MgZn2Ge3As6 [C2] / DFT (r2SCAN) / mean distance from the Mg site to its 4 nearest neighbours 2.543 Å